We ran r²SCAN+rVV10 with HSE06 band edges on nickel incorporated on the magnesium sublattice (Ni<sub>Mg</sub>) in Bi3 La1 Mg3 (No. 148) (in the growth that favours it most) and found that its formation energy (E<sub>F</sub> = E<sub>g</sub>/2) is 1.54 eV.